First-principles data

crystal	space group	functional	result
CaLa₄Mg₂	No. 166	r²SCAN	E_above_hull 46 meV/atom; cohesive energy of the solid 3.07 eV/atom; density of states at the Fermi level 1.15 per eV per atom; bare linear specific-heat coefficient γb 18.90 mJ/(mol K²); density ρ 4.40 g/cc
Ti₅NbCo₆	No. 71	r²SCAN	E_above_hull 11 meV/atom; cohesive energy of the solid 5.20 eV/atom; density of states at the Fermi level 0.68 per eV per atom; bare linear specific-heat coefficient γb 19.2 mJ/(mol K²); density ρ 7.00 g/cc
Ho₆Mn₂₃	No. 225	r²SCAN	E_above_hull 0.0 meV/atom; density of states at the Fermi level 0.43 per eV per atom; bare linear specific-heat coefficient γb 29.3 mJ/(mol K²); density ρ 7.35 g/cc; M_tot (excl. 4f) 34.86 μB per formula unit
CuAg₅Au₂	No. 55	r²SCAN	E_above_hull 38 meV/atom; cohesive energy of the solid 3.15 eV/atom; density of states at the Fermi level 0.27 per eV per atom; bare linear specific-heat coefficient γb 5.04 mJ/(mol K²); density ρ 12.43 g/cc; formation energy E_f calculated with spin–orbit coupling (SOC) -0.020 eV/atom
Zr₂Cu₂Ga₃	No. 63	r²SCAN	E_above_hull 9 meV/atom; cohesive energy of the solid 4.46 eV/atom; density of states at the Fermi level 0.25 per eV per atom; bare linear specific-heat coefficient γb 4.13 mJ/(mol K²); density ρ 7.54 g/cc
AuZr6N4	Cmcm	r²SCAN	E_above_hull 32 meV/atom; cohesive energy of the solid 6.71 eV/atom; density of states at the Fermi level 0.38 per eV per atom; bare linear specific-heat coefficient γb 9.8 mJ/(mol K²); density ρ 8.28 g/cc; formation energy E_f calculated with spin–orbit coupling (SOC) -1.567 eV/atom
CaRuGe	No. 129	r²SCAN	E_above_hull 0.0 meV/atom; cohesive energy of the solid 4.69 eV/atom; density of states at the Fermi level 0.33 per eV per atom; bare linear specific-heat coefficient γb 2.34 mJ/(mol K²); density ρ 5.74 g/cc
Y₅Cu₂Te₂	No. 64	r2SCAN+rVV10	E_above_hull 28 meV/atom; cohesive energy of the solid 4.68 eV/atom; density of states at the Fermi level 0.67 per eV per atom; bare linear specific-heat coefficient γb 14.31 mJ/(mol K²); density ρ 5.93 g/cc; formation energy E_f calculated with spin–orbit coupling (SOC) -0.791 eV/atom
Hf₂CoGa	No. 11	r²SCAN	E_above_hull 82 meV/atom; cohesive energy of the solid 5.50 eV/atom; density of states at the Fermi level 0.50 per eV per atom; bare linear specific-heat coefficient γb 4.76 mJ/(mol K²); density ρ 11.65 g/cc; formation energy E_f calculated with spin–orbit coupling (SOC) -0.431 eV/atom
CaMn7O12	Im-3	r2SCAN+U	E_above_hull 0.0 meV/atom; density of states at the Fermi level 0.12 per eV per atom; bare linear specific-heat coefficient γb 5.6 mJ/(mol K²); density ρ 5.08 g/cc
BaPt₂InGa	No. 129	r²SCAN	E_above_hull 2 meV/atom; cohesive energy of the solid 4.58 eV/atom; density of states at the Fermi level 0.50 per eV per atom; bare linear specific-heat coefficient γb 5.85 mJ/(mol K²); density ρ 10.51 g/cc; formation energy E_f calculated with spin–orbit coupling (SOC) -0.823 eV/atom
TaWAl2	Pm	r²SCAN	E_above_hull 100 meV/atom; cohesive energy of the solid 5.95 eV/atom; density of states at the Fermi level 0.36 per eV per atom; bare linear specific-heat coefficient γb 3.44 mJ/(mol K²); density ρ 10.98 g/cc; formation energy E_f calculated with spin–orbit coupling (SOC) -0.172 eV/atom
CsTl₂HgBr₆	No. 8	r2SCAN+rVV10	E_above_hull 100 meV/atom; cohesive energy of the solid 2.43 eV/atom; density of states at the Fermi level 0.17 per eV per atom; bare linear specific-heat coefficient γb 4.1 mJ/(mol K²); density ρ 5.64 g/cc; formation energy E_f calculated with spin–orbit coupling (SOC) -0.890 eV/atom
Ti5Ru6Al	Immm	r²SCAN	E_above_hull 0.0 meV/atom; cohesive energy of the solid 6.26 eV/atom; density of states at the Fermi level 0.23 per eV per atom; bare linear specific-heat coefficient γb 6.5 mJ/(mol K²); density ρ 8.49 g/cc
SrCo2Si2	Fddd	r²SCAN	E_above_hull 20 meV/atom; cohesive energy of the solid 4.55 eV/atom; density of states at the Fermi level 0.44 per eV per atom; bare linear specific-heat coefficient γb 5.20 mJ/(mol K²); density ρ 5.12 g/cc
Sr₃Co₂Ge₇	No. 65	r²SCAN	E_above_hull 136 meV/atom; cohesive energy of the solid 3.81 eV/atom; density of states at the Fermi level 0.53 per eV per atom; bare linear specific-heat coefficient γb 14.9 mJ/(mol K²); density ρ 6.03 g/cc